Computed values

a hydrogen-like model (on r2SCAN's band mass) predicts that a Zn atom occupying a Ga lattice site in Li3Ag2AuGa4Al2O12 in C2/m (remark: a hydrogen-like estimate) has a dopant acceptor level above the VBM of 0.06 eV and an ionisation energy of the defect's deepest level with respect to the closer band edge of 0.06 eV.